First-principles data

ZrInZn$_{2}$ [I$\bar{4}$m2]
functional: MACE-MPA-0 (machine-learned potential)
stiffness matrix element C44: 23.40 GPa
Poisson's ratio (Voigt–Reuss–Hill average): 0.381
longitudinal wave speed c$_{L}$ in a polycrystal: 3.822 km s⁻¹
polycrystalline shear wave velocity: 1.678 km s⁻¹
Debye temperature Θ$_{D}$ from the average sound velocity: 210.2 K

amorphous Co77Ta14P9
functional: DFT (r2SCAN)
remark: a learned potential made the glass
dens.: 10.380 g/cm3
mean coordination number: 12.49
mean bond length: 2.566 Å
formation energy E$_{f}$: -0.046 eV per atom

Ba$_{3}$(BO$_{3}$)$_{2}$ (barium orthoborate) [R$\bar{3}$c], (10$\bar{1}$1) slab, O-terminated, with BaBO beneath
functional: DFT (r2SCAN)
surface energy γ: 0.85 J/m2

CoPdP [P4/nmm]
functional: DFT (r2SCAN)
relative change in cell parameter a (%) for a relative volume change of 1%: 0.39
percent change in lattice parameter c per 1% change in volume: 0.23

In$_{2}$CrSbO$_{8}$ [Cmmm]
functional: r2SCAN+U
magnetization M: 0.00 μB/atom

BaY$_{4}$Ge$_{3}$Si$_{2}$O$_{17}$ [P2$_{1}$/m]
functional: hybrid DFT (HSE06)
theoretical smallest direct gap: 5.80 eV
crystallographic density D$_{x}$: 4.57 g/cm3
energy above the lowest-energy combination of other phases: 2 meV atom⁻¹

TiNi$_{3}$Al$_{2}$ [P4/mmm]
functional: DFT (r2SCAN)
λ$_{dip}$ (reflectance): 630 nm
reflectance at the local minimum of the reflection spectrum: 36 %

Ti3ZnCN [P-3m1], B substituting for C, 1 in 8
functional: DFT (r2SCAN)
substitution energy E$_{sub}$: 1.55 eV